DFT results

## InGa3Al2Sb6 in Pmm2, No. 25
DFT-PBEsol results
unit cell volume (Z = 1): 357.4 Å³

## Rb6ZnTe4 in P63mc
r²SCAN+rVV10 results
unit cell volume (22 atoms): 934.3 Å³

## BaAl3Si in I4mm, No. 107
DFT-PBEsol results
unit cell volume: 218.1 Å³
number of atoms in the cell: 10

## AgBi2 in P-3m1, No. 164
PBEsol+D3 results
unit cell volume: 79.76 Å³
number of formula units Z: 1

## C2H6O2Se in C2/c, No. 15
r²SCAN+rVV10 results
unit cell volume: 435.2 Å³
number of formula units Z: 4

## AlNi in R-3m, No. 166
DFT-PBE results
unit cell volume (hexagonal axes): 75.74 Å³
number of formula units Z: 3

## HfAu in Pmma, No. 51
DFT-HSE06 results
remark: doubtful: it relaxed to a cell whose proportions differ from the given one's by over 8%
unit cell volume: 77.86 Å³
number of formula units Z: 2

## YbIn2O4 in C2/m, No. 12
DFT-PBEsol results
unit cell volume (Z = 2): 201.0 Å³
volume per atom: 14.36 Å³

## Ba4Sr2Au in C2/m, No. 12
DFT-r2SCAN results
unit cell volume: 792.1 Å³
number of atoms in the cell: 14

## NiPdPt2S4 in Cmmm
r²SCAN+rVV10 results
unit cell volume (16 atoms): 283.8 Å³

## Ga2TeSe in Fmmm, No. 69
MACE-MPA-0 (machine-learned potential) results
unit cell volume (32 atoms): 853.6 Å³

## V3SeI7 in P3m1, No. 156
r²SCAN+rVV10 results
unit cell volume: 339.7 Å³
number of formula units Z: 1
volume per atom: 30.88 Å³

## ReCd11As24 in C222, No. 21
DFT-r2SCAN results
unit cell volume (Z = 2): 1806 Å³

## LuHfSbO6 in P-31c, No. 163
r²SCANh results
unit cell volume: 229.9 Å³
number of atoms in the cell: 18

## C2H6Zn in P21/c
DFT (LDA) results
unit cell volume: 152.4 Å³
number of formula units Z: 2

## TaNbC2 in P-6m2, No. 187
DFT-PBEsol results
unit cell volume: 51.49 Å³
number of formula units Z: 1

## Nb3GaC2 in P63/mmc, No. 194
DFT-HSE06 results
unit cell volume: 157.9 Å³
number of atoms in the cell: 12

## MgHgBr4 in R-3m, No. 166
HSE06+D3 results
unit cell volume (hexagonal axes, 18 atoms): 488.7 Å³
volume per atom: 27.15 Å³

## cubic distrontium silicide
DFT-PBE results
unit cell volume (Z = 4): 446.4 Å³

## BiTaO4 in I41/amd
DFT-PBEsol results
unit cell volume: 374.1 Å³
number of atoms in the cell: 24
volume per atom: 15.59 Å³

## Li2YBiTe4 in P2/m
rev-vdW-DF2 results
unit cell volume (Z = 1): 235.0 Å³

## YCuMgS3 in Cmcm
r²SCAN+rVV10 results
unit cell volume (24 atoms): 428.4 Å³
volume per atom: 17.85 Å³

## Ga3Al2As4Sb in R3m, No. 160
DFT-HSE06 results
unit cell volume (hexagonal axes, 30 atoms): 722.6 Å³

## Ta6Mn4Au5 in Pnnm
DFT-PBE results
unit cell volume: 502.2 Å³
number of formula units Z: 2

## La2Ag4MgTl in P4/mmm, No. 123
DFT-PBE results
unit cell volume (Z = 1): 194.2 Å³

## BaBi2O6 in Pnma, No. 62
DFT-HSE06 results
unit cell volume: 555.1 Å³
number of atoms in the cell: 36

## LiAlB4C4 in C2/m, No. 12
DFT-r2SCAN results
unit cell volume (40 atoms): 355.6 Å³

## SrCaCoAl in Cm
DFT-r2SCAN results
unit cell volume (Z = 2): 236.5 Å³
volume per atom: 29.57 Å³

## HgCdSi2As4 in I-4, No. 82
HSEsol results
unit cell volume: 373.1 Å³
number of formula units Z: 2

## alpha-SnO in P4/nmm
PBEsol+D3(BJ) results
unit cell volume (Z = 2): 64.41 Å³
volume per atom: 16.10 Å³

## SrCaAsI in Pmm2, No. 25
DFT-PBEsol results
unit cell volume (4 atoms): 172.9 Å³

## Ru2MnSb in P4/mmm, No. 123
DFT-r2SCAN results
unit cell volume: 60.24 Å³
number of atoms in the cell: 4